Formula, Symmetry, Method, Result
cadmium cyanamide (CdCN₂), "R3̄m, no. 166", PBEsol, "volume of the conventional unit cell (hexagonal axes, 12 atoms) 157.1 Å³"
hexagonal lithium iodate, -, PBEsol, cell volume (Z = 2) 128.3 Å³; volume per atom 12.83 Å³